ZnMnGa4S8 in P-4, tetragonal, temperature: 300, mass of: S, mass: 79.0; Boltzmann equation in r2SCAN+rVV10, with S's mass set to 79; mean phonon Γ/ω at 300 K (r2SCAN BTE, atomic mass of one species altered) 0.70 %; coherence fraction κ_C/(κ_P + κ_C) at 300 K from r2SCAN BTE calculations with one element's mass modified 1.00 %; r2SCAN BTE 4ph share of heat-carrying phonon scattering at T = 300 K with mass substitution on one element 8.0 %; phonon mean free path at 50% cumulative lattice thermal conductivity at 300 K (BTE, r2SCAN, one element's mass changed) 102.8 nm